- BaO (P63/mmc), electrons: r²SCAN+SOC max. power factor/τ (Seebeck magnitude ≥ 100 μV/K, T = 300 K) 2.9 ×10¹⁰ W/(m K² s), max. power factor/τ (Seebeck magnitude ≥ 100 μV/K, T = 600 K) 22 ×10¹⁰ W/(m K² s)
- chalcopyrite ZnSnAs2 (I-42d, no. 122), positive charge carriers (holes): r²SCAN+SOC (remark: The undoped crystal's own electrons and holes change the coefficient by 10 μV/K or more up to 10¹⁸ per cm³ at 600 K and up to 10¹⁹ at 900 K, and the second set's often at heavier doping and lower temperature too. Those values, of which some even have their sign reversed, hang on the gap, and on giving electrons and holes the same relaxation time. r2SCAN usually makes a gap too narrow. HSE06 gives these bands a gap of 0.71 eV) (S²σ/τ)_max at T = 300 K 8.5 ×10¹⁰ W/(m K² s), (S²σ/τ)_max at T = 600 K 30 ×10¹⁰ W/(m K² s), (S²σ/τ)_max at T = 900 K 59 ×10¹⁰ W/(m K² s)